Computed values

compound & space group & theory & remark & result \\
\hline
LaGa$_{6}$Zn & P4/mmm & HSE06 & - & conventional cell volume (Z = 1) 158.0 Å³ \\
PdCoFe$_{4}$ & P4/mmm & SevenNet-l3i5 (machine-learned potential) & doubtful: it relaxed to a cell whose proportions differ from the given one's by over 8% & conventional cell volume (6 atoms) 72.95 Å³; volume per atom 12.16 Å³ \\
Ba$_{6}$AsP$_{2}$ & C2/m & r2SCAN+rVV10 & - & conventional cell volume (18 atoms) 885.1 Å³ \\
In2Au4PBi & I4/mmm & r²SCAN & - & conventional cell volume 356.2 Å³; number of atoms in the cell 16 \\
In$_{4}$SnC$_{2}$Se & P-6m2 & optB86b-vdW & - & conventional cell volume 154.1 Å³; number of atoms in the cell 8; volume per atom 19.26 Å³ \\
GeTi$_{2}$C$_{2}$Sn & I-4m2 & PBEsol & - & conventional cell volume 201.7 Å³; number of formula units Z 2; volume per atom 16.81 Å³ \\
Chevrel phase InMo$_{6}$Se$_{8}$ & R-3 & r²SCAN & - & conventional cell volume (hexagonal axes) 977.4 Å³; number of formula units Z 3 \\
InScPt$_{2}$Ga$_{2}$ & P-3m1 & MACE-MPA-0 (machine-learned potential) & - & conventional cell volume (6 atoms) 106.3 Å³ \\
Hf$_{11}$MoN$_{16}$ & P-4 & r2SCANh & - & conventional cell volume 296.5 Å³; number of formula units Z 1 \\
B20 CoSi & P213 & LDA & - & conventional cell volume (8 atoms) 82.86 Å³; volume per atom 10.36 Å³ \\
NaOH·4H$_{2}$O & Imm2 & r2SCAN+rVV10 & - & conventional cell volume (Z = 2) 265.2 Å³; volume per atom 8.840 Å³ \\
C$_{6}$H$_{8}$N$_{4}$S & C2/c & r2SCAN+rVV10 & - & conventional cell volume 1418 Å³; number of formula units Z 8 \\
HgBiOTe & C2 & r²SCAN & - & conventional cell volume 395.4 Å³; number of formula units Z 4 \\
NbWO4 & Cmmm & PBE & - & conventional cell volume (12 atoms) 139.3 Å³ \\
Zr$_{2}$Pd$_{3}$Ag & P4mm & LDA & - & conventional cell volume 100.4 Å³; number of atoms in the cell 6 \\
GeSc$_{2}$Te$_{4}$ & I-4m2 & PBEsol & - & conventional cell volume 389.3 Å³; number of atoms in the cell 14; volume per atom 27.80 Å³ \\
CoZn & P-6m2 & revPBE & - & conventional cell volume 24.72 Å³; number of formula units Z 1; volume per atom 12.36 Å³ \\
BaPtSn2Bi & I4mm & LDA & - & conventional cell volume 270.5 Å³; number of formula units Z 2 \\
α-germanium telluride & - & r²SCAN & - & conventional cell volume (hexagonal axes, 6 atoms) 167.5 Å³ \\
KBaBiWO$_{6}$ & F-43m & r2SCAN+rVV10 & - & conventional cell volume (Z = 4) 607.2 Å³ \\
Tm$_{2}$O$_{2}$S (thulium oxysulfide) & P-3m1 & r²SCAN & - & conventional cell volume (Z = 1) 77.40 Å³ \\
NaI·2H$_{2}$O & P-1 & r2SCAN+rVV10 & - & conventional cell volume (Z = 2) 236.6 Å³ \\
ordered Hf$_{0.25}$Zr$_{0.75}$O$_{2}$ & C2/c & PBEsol & - & conventional cell volume (48 atoms) 529.0 Å³ \\
Sr4CoFeO8 & Cmmm & r2SCAN+U & - & conventional cell volume (Z = 2) 368.2 Å³ \\